{"formula": "cesium silver scandium chloride (Cs2AgScCl6)", "sg": "Fm-3m", "xc": "HSE", "calculated least direct gap [eV]": 4.91, "calculated band gap with spin-orbit coupling [eV]": 4.87}
{"formula": "intermetallic TiNbPdCu", "sg": "P4mm", "xc": "r²SCAN", "interband ε2 (0.5 eV)": 29, "interband ε2 (0.75 eV)": 28, "interband ε2 (1 eV)": 28, "interband ε2 (1.25 eV)": 33, "interband ε2 (1.5 eV)": 41, "interband ε2 (2 eV)": 29}